{"formula": "Ca2AlBiO6", "sg": "No. 146", "xc": "PBEsol", "ρ_calc [g cm⁻³]": 5.742, "mean nearest-neighbour distance [Å]": 2.016, "lattice constant a [Å]": 5.536, "unit cell dimension c [Å]": 13.47, "average distance from the Ca site to its 6 nearest neighbors [Å]": 2.424}
{"formula": "Ba2HgAs2", "sg": "No. 36", "xc": "M06-SX", "calculated E_gap [eV]": 0.67}
{"formula": "ZnCuO2", "sg": "P4/mmm", "xc": "PBEsol+DMFT", "largest lasting magnetic moment of any d shell in the paramagnetic regime [μB]": 0.922, "largest instantaneous d-electron local moment [μB]": 0.962}
{"formula": "Ca2Bi10O17", "sg": "No. 8", "xc": "r2SCAN+rVV10", "E_hull [meV/atom]": 106, "cohesive energy [eV per atom]": 4.22, "ρ_calc [g cm⁻³]": 7.96, "heat of formation with spin-orbit effects included [eV per atom]": -1.379}
{"formula": "BaSrTcO4", "sg": "No. 107", "xc": "r2SCAN shifted to the HSE06 gap", "long-wavelength index of refraction": 2.24, "electronic contribution to the dielectric constant": 5.01, "n at 589 nm": 2.37, "long-wavelength refractive-index anisotropy": 0.147, "optical birefringence at 589 nm": 0.249, "Abbe coefficient": 10}
{"formula": "defect chalcopyrite cadmium indium selenide", "sg": "No. 82", "xc": "r2SCAN+rVV10", "effective mass of holes in the a–b plane [m0]": 0.75, "effective mass of holes in the c direction [m0]": 0.83}
{"formula": "RuNiZn2", "sg": "No. 123", "case": "at the lattice parameters of FeNiZn2", "xc": "PBEsol", "lowest ω_opt(Γ) (< 0 if imaginary) [cm-1]": 130.3}
{"formula": "RbCrVS3", "sg": "No. 11", "xc": "r²SCAN", "shortest V–S bond length [Å]": 2.35, "shortest Cr–S bond length [Å]": 2.40, "shortest Rb–S bond length [Å]": 3.28}
{"formula": "BaGe2F6", "sg": "No. 15", "case": "electrons", "xc": "r2SCAN+SOC", "max. power factor/τ (T = 300 K) [×10¹⁰ W/(m K² s)]": 19, "max. power factor/τ (T = 600 K) [×10¹⁰ W/(m K² s)]": 27, "max. power factor/τ (T = 900 K) [×10¹⁰ W/(m K² s)]": 31}
{"formula": "InGaAl2Sb3As", "sg": "Cm", "xc": "r²SCAN", "conduction-band effective mass [m0]": 0.15}
{"formula": "alpha-aluminium oxide", "case": "Hf-for-Al substitution neighboring a Hf-for-Al substitution (Hf_Al–Hf_Al)", "xc": "r²SCAN", "lowest total energy found for defects 3.85 Å apart minus that of the nearest pair in the +2 charge state [eV]": 0.08}
{"formula": "CdHgZn3Te5", "sg": "No. 44", "xc": "PET-OMAD-S (machine-learned potential)", "Voigt–Reuss–Hill shear modulus [GPa]": 17.95, "E_Hill [GPa]": 47.52, "Poisson's ratio from the Hill-averaged bulk and shear moduli": 0.324, "longitudinal wave speed c_L in a polycrystal [km/s]": 3.317, "v_t (polycrystal) [km/s]": 1.694, "Θ_D (elastic) [K]": 180.9}
{"formula": "stannite copper cadmium germanium sulfide", "xc": "r²SCAN", "remark": "signs depend on the cell's orientation", "piezoelectric charge constant (d14) [pC/N]": -6.7, "piezoelectric charge constant (d36) [pC/N]": -3.4}
{"formula": "SrAlSnH", "sg": "P3m1", "xc": "PET-OMat-S+D3(BJ) (machine-learned potential)", "elastic stiffness c44 [GPa]": 35.50, "Poisson's ratio from the Hill-averaged bulk and shear moduli": 0.201, "longitudinal wave speed c_L in a polycrystal [km/s]": 4.404, "v_t (polycrystal) [km/s]": 2.693, "Θ_D (elastic) [K]": 318.1}
{"formula": "A-site-ordered perovskite LaCu3Cr4O12", "xc": "r2SCAN+U", "mean atoms-in-molecules (AIM) charge on La [e]": 2.13, "mean atoms-in-molecules (AIM) charge on Cu [e]": 1.26, "mean atoms-in-molecules (AIM) charge on Cr [e]": 1.93, "mean atoms-in-molecules (AIM) charge on O [e]": -1.14}
{"formula": "TlBiS2", "sg": "R-3m", "case": "at 300 K", "xc": "r2SCAN+rVV10", "phonon frequency below which 50% of the heat is carried for a grain size of 100 nm [cm-1]": 46, "phonon frequency below which 90% of the heat is carried for a grain size of 100 nm [cm-1]": 168}
{"formula": "As2Te2O9", "sg": "No. 9", "xc": "r²SCAN", "conduction-band effective mass [m0]": 0.94}
{"formula": "LiSi2P3", "sg": "No. 36", "xc": "r2SCAN+rVV10", "formation energy from the elements [eV per atom]": -0.37}
{"formula": "AgCuSb", "sg": "No. 216", "case": "-1.5% (001) biaxial strain", "xc": "LDA+SOC", "calculated E_gap [eV]": 0.00}
{"formula": "K3AuI2", "sg": "No. 139", "xc": "HISS+SOC", "cell volume per atom [A^3/atom]": 43.5}
{"formula": "Ti2TaP2", "sg": "P4/mbm", "xc": "r²SCAN", "formation energy from the elements [eV per atom]": -1.08}
{"formula": "monolayer WSSe (Se side down) on TiS2", "xc": "r2SCAN+rVV10", "unrelaxed work of adhesion [J/m²]": 0.297, "height of the monolayer above the substrate surface [Å]": 3.382, "contact work function [eV]": 5.940, "vacuum level with the sheet relative to that without it [eV]": 0.020}
{"formula": "TiB(101) (Pnma) deposited on AlN(10-10) (P63mc)", "xc": "r2SCAN+rVV10", "remark": "this method failed a lab check: work of separation", "ideal work of separation [J/m²]": 3.06}
{"formula": "Mn5Si", "sg": "No. 65", "xc": "r²SCAN", "lightness (L*)": 77, "a* (CIELAB colour)": -1, "yellowness (b*)": 3, "chroma in the CIE L*a*b* colour space": 3}
{"formula": "YFeGe2O7", "sg": "C2/m", "xc": "r2SCAN+U", "shortest Ge–O bond length [Å]": 1.72, "shortest Fe–O bond length [Å]": 1.98, "shortest Y–O bond length [Å]": 2.22}
{"formula": "LiGaSeS", "sg": "No. 24", "xc": "r²SCAN", "direction-averaged hole mass m_h (harmonic mean) [m0]": 0.576, "ω_max(Γ) of the simulation cell [cm-1]": 360.7, "mixing energy relative to LiGaS2 and LiGaSe2 in the I-42d structure [meV/atom]": 5.065}
{"formula": "TiZrW2C4", "sg": "P2/m", "xc": "r²SCAN", "compression modulus [GPa]": 312}
{"formula": "Hf10ZnCd", "sg": "I4/mmm", "xc": "optB88-vdW", "remark": "doubtful: it includes the strain energy of another functional's geometry", "mixing energy relative to Hf5Zn and Hf5Cd in the P4/mmm structure [meV/atom]": 14.87}
{"formula": "C4H7N3O", "sg": "No. 14", "xc": "r2SCAN+rVV10", "shortest H–O bond length [Å]": 1.00, "shortest C–H bond length [Å]": 1.08, "shortest C–N bond length [Å]": 1.31}
{"formula": "TlBa2Cr2F11", "sg": "No. 139", "xc": "r2SCAN+U", "formation energy from the elements [eV per atom]": -3.39}
{"formula": "RuSbP", "sg": "Pmn21", "xc": "r²SCAN", "energy separation between the two highest valence bands [eV]": 0.69}
{"formula": "SrEu2V2O8", "sg": "R-3m", "xc": "r²SCAN", "mean atoms-in-molecules (AIM) charge on Sr [e]": 1.68, "mean atoms-in-molecules (AIM) charge on Eu [e]": 1.71, "mean atoms-in-molecules (AIM) charge on V [e]": 2.20, "mean atoms-in-molecules (AIM) charge on O [e]": -1.19}